Calculated properties

SrMgV(PO₄)₂ (space group P1̄), at T = 300 K
functional: r2SCAN+U
lattice thermal conductivity along the a axis within a single 100 nm grain: 2.5 W/mK
single-grain lattice thermal conductivity κl (b axis, 100 nm grain): 1.8 W/mK
lattice contribution to the thermal conductivity along c within one grain of size 100 nm: 1.9 W/mK

ordered ZnSe₀.₂₅S₀.₇₅ (space group P4̄3m), electrons as charge carriers
functional: PBEsol on HSE06 bands
DOS effective mass including valley degeneracy at 300 K: 0.19 mₑ
300 K effective density of states of the band: 0.21 ×10¹⁹ per cm³
S (model, 1e18 cm⁻³, 300 K): -240 μV/K
PF_max (model, 300 K): 4.4 μW/(cm K²)
ion-clamped dielectric constant: 5.40
total dielectric constant (electronic + ionic): 8.6

LaAuOSe (space group P4bm)
functional: r2SCAN shifted to the HSE06 gap
static refractive index n(0): 2.79
ion-clamped dielectric constant: 7.77
index of refraction at 589 nm: 3.18
long-wavelength birefringence: 0.008
birefringence (λ = 589 nm): 0.108
lowest photon energy with direct absorption coefficient α_dir ≥ 1 μm⁻¹: 2.10 eV

LaRh₂Al₉ (space group P6/mmm)
functional: r2SCAN meta-GGA
La-5d N(EF) per eV per La atom: 0.83
La-4f N(EF) per eV per La atom: 0.15
Rh-4d N(EF) per eV per Rh atom: 0.25
Al-3p N(EF) per eV per Al atom: 0.10